## GeHgS (Pmmn, #59), (012) slab, top layer Ge, then Hg
r²SCAN+rVV10 results
outer atoms move out from slab middle (Ge): -0.09 Å

## In3Al13S21 (Cm)
r²SCAN results
shear modulus: 19.7 GPa
Young's modulus: 47.8 GPa
Poisson ratio: 0.21
density: 2.64 g/cm³
hydrostatic bulk modulus: 27.9 GPa
universal anisotropy index: 0.27

## Ca2Hf7O16 (R-3, #148), (11-23) slab, top layer 5 O, then 3 O
r²SCAN results
surface energy: 1.0 J/m2

## Ag3BiO3 (I4_1, #80), H interstitial, in equilibrium with the phases into which the crystal would decompose
r²SCAN with HSE06 band edges results
remark: further charges may be stable
formation energy with Fermi level at valence band top (charge +1): -0.13 eV
formation energy with Fermi level at valence band top (charge -1): 3.93 eV

## CaGeMg (P-62m, #189), electrons in the conduction band
HSE06 + spin-orbit coupling results
Seebeck coefficient at 900 K (doping 1e+18 per cm³): -140 μV/K
Seebeck coefficient at 900 K (doping 1e+19 per cm³): -258 μV/K
Seebeck coefficient at 900 K (doping 1e+20 per cm³): -210 μV/K
Seebeck coefficient at 900 K (doping 1e+21 per cm³): -115 μV/K

## RuScZr2 (Immm, #71)
r²SCAN results
energy of formation: -0.4 eV/atom

## F2O6P2Zr (P-3m1, #164), 2D slab, 1 layer
rVV10 results
cleavage energy: 0.3 J/m2

## C4H12F4O2Se2Sn2 (P-1, #2), +1.2% uniaxial strain along [100]
HSE06+D3 results
calculated smallest direct gap: 5.103 eV

## AcPaSb4Sr2 (P2/m, #10)
r²SCAN+rVV10 results
electrons per atom (filled shells, Sb 5s): 1.6
band centre from the valence band top (filled shells, Sb 5s): -8.41 eV
electrons per atom (filled shells, Sb 5p): 4.0
band centre from the valence band top (filled shells, Sb 5p): -1.57 eV

## AuC3Ta2V2 (P6_3/mmc, #194)
r²SCAN results
plasma frequency: 2.22 eV
rms Fermi velocity: 1.80 ×10⁵ m/s
resistivity times mean free path: 20.7 ×10⁻¹⁶ Ω m²
lowest plasma frequency: 1.79 eV
highest plasma frequency: 2.40 eV
resistivity times mean free path along best axis: 17.7 ×10⁻¹⁶ Ω m²

## AgInMnTe3 (Cm, #8), at 300 K
r²SCAN+rVV10 results
lattice thermal conductivity within one 100 nm grain (a): 0.95 W/(m K)
lattice thermal conductivity within one 100 nm grain (b): 1.4 W/(m K)
lattice thermal conductivity within one 100 nm grain (c): 0.88 W/(m K)

## Hf2Mn4Ga3C3 (C2/c)
r²SCAN results
band centre from the Fermi level (filled shells, Ga 4p): -3.97 eV
electrons per atom (filled shells, C 2p): 3.4
band centre from the Fermi level (filled shells, C 2p): -4.34 eV